Computed values

* LaMg4Pt2 (P42/mnm): r²SCAN electrons per atom (filled shells, La 5d) 2.4, band centre from the Fermi level (filled shells, La 5d) -2.43 eV, electrons per atom (filled shells, La 4f) 0.2, band centre from the Fermi level (filled shells, La 4f) -2.02 eV, electrons per atom (filled shells, Pt 5d) 9.4, band centre from the Fermi level (filled shells, Pt 5d) -3.31 eV
* VMnCl4 (Imma): HSE sizes of the largest moments within atomic spheres (Mn) 4.51 μB, sizes of the largest moments within atomic spheres (V) 2.50 μB
* In2CuPSe2 (I-4m2): r²SCAN formation energy -0.49 eV/atom
* ZnAu5Sr(100) (I-4m2), 7.1 Å slab: HSE computed band gap 0.00 eV
* Ca2Ba2O2SeTe (P3m1): optB88-vdW (remark: doubtful: it includes the strain energy of another functional's geometry) formation energy -2.39 eV/atom
* C12H14FeN2O2S2 (P-1): r2SCAN+rVV10 energy above hull 211 meV/atom, cohesive energy 4.77 eV/atom, density 1.73 g/cm³
* Nb2CaN4 (Cmcm): HSE computed least direct gap 1.55 eV, computed band gap with spin-orbit coupling 1.02 eV
* Au4Ag5Pd2 (P2/m): r²SCAN states at the Fermi level 0.29 per eV per atom
* SrBa2NSb (P4/mmm): r²SCAN lowest optical phonon at the zone centre (negative if imaginary) -38.90 cm⁻¹
* Ti3AlC(100)/Cu(100) junction: r2SCAN+rVV10 work of separation 3.40 J/m², shortest distance across 2.07 Å, contact potential -0.121 eV
* La3Rh3Ga (Cmcm): r²SCAN permittivity at 633 nm (ε1) 1.3, permittivity at 633 nm (ε2) 19
* PbGe3 (P-4m2): PET-OMat-S (machine-learned potential) (remark: without LO-TO splitting) highest zone-center phonon 231 cm-1
* FeC6O4Cl2·3H2O (C2/c): r2SCAN+U+rVV10 mean field temperature 12 K, Curie Weiss temperature 12 K
* Zn3Cu2Rh (P4/mmm): r2SCAN+rVV10 formation energy -0.23 eV/atom
* CoFeB2 (Pmn21): r²SCAN states at the Fermi level per eV per atom of its element (Fe 3d) 0.96, states at the Fermi level per eV per atom of its element (Co 3d) 0.61, states at the Fermi level per eV per atom of its element (B 2p) 0.097
* Cu2LaRbF8 (I422): r2SCAN shifted to the HSE06 gap refractive index at 589 nm (across c) 1.49, refractive index at 589 nm (along c) 1.51
* zinc-blende gallium(III) arsenide (F-43m), defect pair of an indium-for-gallium substitution and a copper-for-gallium substitution: HSE binding energy (positive if they attract) (Cu_Ga(0) + In_Ga(0) → Cu_Ga–In_Ga(0)) 0.04 eV, binding energy (positive if they attract) (Cu_Ga(-1) + In_Ga(0) → Cu_Ga–In_Ga(-1)) 0.06 eV, binding energy (positive if they attract) (Cu_Ga(-2) + In_Ga(0) → Cu_Ga–In_Ga(-2)) 0.01 eV
* In2Au4La3 (C2/m): r²SCAN elastic constant (C11) 91.2 GPa, elastic constant (C12) 74.8 GPa, elastic constant (C13) 58.7 GPa, elastic constant (C22) 140 GPa, elastic constant (C23) 67.8 GPa, elastic constant (C33) 99.6 GPa
* nickel dioxide (NiO2), 2D slab, 2L, parallel, top-layer O over bottom-layer Ni: PET-OMAD-S+D3(BJ) (machine-learned potential) binding energy of the two layers 0.402 J/m²
* Pu2Rb2O7 (Imma): r²SCAN energy above hull 25 meV/atom, cohesive energy 5.12 eV/atom, density 6.67 g/cm³, formation energy with spin-orbit coupling -2.660 eV/atom
* strontium thioaluminate (SrAl2S4) (Fddd), aluminum on the sulfur site, 32h site at (0.0, 0.25, 0.67): r2SCAN with HSE06 band edges (remark: further charges may be stable) transition level above valence band (-2/-3) 4.75 eV, transition level below conduction band (-2/-3) 0.06 eV
* AgSbSeS (P4/mmm), 121Sb Mössbauer spectrum: r²SCAN isomer shift against InSb (Sb) -6.08 mm/s, quadrupole coupling (Sb) 3.23 mm/s, field gradient Vzz (Sb) -7.37 ×10²¹ V/m², field gradient's asymmetry (Sb) 0.00
* Y6AlTe5 (C2/m): r2SCAN+rVV10 unscreened plasma energy of free electrons 3.68 eV, least unscreened plasma energy over polarisations 3.46 eV, lowest plasmon 15.70 eV, sunlight absorbed by an opaque piece 60 %, daylight through a 10 nm film 49 %, width of hyperbolic range 0.00 eV
* BaSe(100) grown on BaS(100), lattice match 2: r2SCAN+rVV10 with HSE06 band edges valence offset (film less substrate) 0.488 eV, conduction offset (film less substrate) 0.0901 eV
* FeGeTe3 (R-3): r2SCAN+rVV10 formation energy -0.02 eV/atom
* LaCuGa2Al4 (P4/mmm): r²SCAN quadrupole coupling size (Cu) 6.66 MHz, highest NQR line (Cu) 3.33 MHz, field gradient Vzz (Ga) 0.65 ×10²¹ V/m², field gradient's asymmetry (Ga) 0.00, quadrupole coupling size (Ga) 2.68 MHz, highest NQR line (Ga) 1.34 MHz
* Ni7Nb (P-6m2), gold-for-nickel substitution (site 3 of 3), substitution level 1/21: TM (remark: doubtful: it includes the strain energy of another functional's geometry) substitution energy 0.53 eV
* SnRu4Ge2Si (P1): HSE computed least direct gap 0.59 eV, computed band gap with spin-orbit coupling 0.39 eV
* AgPt2Zr (P4/mmm): r²SCAN volume 17.2 Å³/atom
* Ba2IrZnSe6 (Fm-3m): r²SCAN lattice constant a 10.10 Å, density 6.479 g/cm³, mean distance to the nearest neighbour 2.717 Å
* Al18V2Mg3(100) (Fd-3m), 4 Al termination above Al: r²SCAN work function 4.24 eV
* Na4MnO4 (Cmcm): r2SCAN+U formation energy -1.63 eV/atom